| compound | symmetry | system | theory | thermopower at 600 K for a doping level of 1e+18 cm⁻³ [uV/K] | thermopower at 600 K for a doping level of 1e+19 cm⁻³ [uV/K] | thermopower at 600 K for a doping level of 1e+20 cm⁻³ [uV/K] | thermopower at 600 K for a doping level of 1e+21 cm⁻³ [uV/K] |
|---|---|---|---|---|---|---|---|
| La3CuGeS7 | P63 | holes | r2SCAN + SOC | 709 | 511 | 314 | 124 |